Calculated properties

Formula; Space group; Functional; Volume of the conventional unit cell (6 atoms) [Å³]
UPoO; P4/nmm; r2SCAN+rVV10; 140.5